formula & space group & system & theory & remark & result \\
\hline
C15H19NO & P-1, #2 & - & r²SCAN+rVV10 & - & ratio of bulk to shear moduli (K/G) 2.32; longitudinal sound velocity 3.76 km/s; transverse elastic wave velocity vt 1.97 km/s; Debye sound velocity vD 2.20 km/s; TD 322 K; minimal lattice thermal conductivity (k_min) 1.0 W/mK \\
C22H16O2 & P1, #1 & - & r²SCAN+rVV10 & - & mean Bader atomic volume of carbon 10.7 Å³; mean Bader atomic volume of hydrogen 6.6 Å³; mean Bader atomic volume of oxygen 16.6 Å³ \\
C6H4N2S2 & P21/c, #14 & - & r²SCAN+rVV10 & - & calculated band gap Eg 2.69 eV \\
MgAl2GeN4 & I-42m, #121 & p-type conduction & HSE06+SOC & - & Seebeck coefficient at 300 K and a carrier concentration of 1e+18 cm⁻³ 733 μV K⁻¹; Seebeck coefficient at 300 K and a carrier concentration of 1e+19 cm⁻³ 535 μV K⁻¹; Seebeck coefficient at 300 K and a carrier concentration of 1e+20 cm⁻³ 340 μV K⁻¹; Seebeck coefficient at 300 K and a carrier concentration of 1e+21 cm⁻³ 166 μV K⁻¹ \\
TiPdAg & P4/nmm, #129 & - & r²SCAN & - & nearest-neighbour Ti–Pd distance 2.62 Å; dNN(Ag–Ag) 2.81 Å \\
PdRuF6 & R-3, #148 & - & r²SCAN & - & electron DOS mass mde 7.9 m0; effective DOS Nc (T = 300 K) 5.6e+20 cm^-3; energy of the next same-spin conduction band above the lowest conduction band 0.02 eV; valence-band hole effective mass 3.1 m0; hole density-of-states effective mass 4.8 m0; effective valence band density of states (300 K) 2.6e+20 cm^-3 \\
ScAl3C3 & P63/mmc, #194 & - & r²SCAN & - & ratio of bulk to shear moduli (K/G) 1.18; longitudinal sound velocity 10.7 km/s; transverse elastic wave velocity vt 6.74 km/s; Debye sound velocity vD 7.41 km/s; TD 976 K; minimal lattice thermal conductivity (k_min) 2.6 W/mK \\
RhCu7 & Fm-3m, #225 & - & LDA & - & DOS within ~0.2 eV of EF 0.467 states/eV per atom \\
Bi3SbO7 & P-1, #2 & excess electron self-trapped as a small polaron & r²SCAN & - & polaron binding energy 0.17 eV; Ec − Et 1.20 eV; strain energy of the distorted lattice 1.03 eV \\
glassy Ta28.57O71.43 & - & fluorine-on-oxygen substitution, mean value for the sites sampled & r²SCAN & the same calculation in HSE06 failed its lab check; a learned potential made the glass & E(+/0) - E_VBM 3.65 eV; E(0/−) - E_VBM 3.77 eV; E(+/−) - E_VBM 3.71 eV \\
CsKSrSi4 & P213 & - & HSE06 & - & calculated Eg (direct) 2.31 eV; bandgap calculated with spin–orbit coupling (SOC) 2.31 eV \\
Be2Al2O5 & Pna21, #33 & - & r²SCAN & - & calculated Eg (direct) 6.18 eV \\
PbS2 & P63mc & - & HSE06+D3(BJ) & - & calculated band gap Eg 0.76 eV \\
Fe7RhN2 & Fm-3m, #225 & - & r²SCAN+SOC & - & Rh orbital magnetic moment (spin quantization axis along a) 0.070 μ_B; N orbital magnetic moment (spin quantization axis along a) 0.003 μ_B \\
K2FePuO6 & Fm-3m, #225 & - & HSE06 & - & calculated band gap Eg 2.55 eV \\
K3Co2H9 & P63/mmc, #194 & - & r²SCAN & - & energy above the hull (EAH) 0.0 meV/atom; cohesive energy (E_coh) 2.61 eV per atom; calculated density 2.22 g cm⁻³ \\
MoTe2Se2Br & P-1, #2 & - & r²SCAN+rVV10 & - & nearest-neighbour Te–Se distance 2.50 Å; nearest-neighbour Mo–Se distance 2.56 Å; nearest-neighbour Te–Br distance 2.88 Å \\
InGeWO6 & P42nm, #102 & 300 K & r²SCAN+U & - & lattice thermal conductivity κL of an individual 100 nm crystallite along the a axis 9.1 W/mK; grain-interior phonon thermal conductivity parallel to b at 100 nm grain size 9.1 W/mK; grain-interior phonon thermal conductivity parallel to c at 100 nm grain size 8.0 W/mK \\
C18H9BBrF2N3 & P-1, #2 & - & r²SCAN+rVV10 & - & energy above the hull (EAH) 266 meV/atom; cohesive energy (E_coh) 5.62 eV per atom; calculated density 1.86 g cm⁻³ \\
monoclinic InNbO4 & - & - & r²SCAN shifted to the HSE06 gap & - & long-wavelength refractive index 2.14; high-frequency dielectric constant 4.57; refractive index at 589 nm 2.19; long-wavelength birefringence 0.084; Δn(589 nm) 0.092; Abbe's number 29 \\
PtNi4 & I4/m, #87 & [110] axis strained uniaxially by -1.5% & PBEsol & without LO-TO splitting & highest Γ-point phonon frequency 269 cm^-1 \\
amorphous Ge45Te39Se16 & - & - & r²SCAN+rVV10 & a learned potential made the glass & mass density (ρ) 5.28 g cm⁻³ \\
Y4Zn3Ga & Pmm2 & - & r²SCAN & - & ΔEf -0.45 eV per atom \\
NbCoAu & I4mm, #107 & - & r²SCAN & - & mean atomic volume 15.3 Å^3/atom \\